Simulation summary

Ta2MnFe7Cd2 (space group Pm) by PBEsol+DMFT => Sommerfeld coefficient γ 136.7 mJ/(mol K²)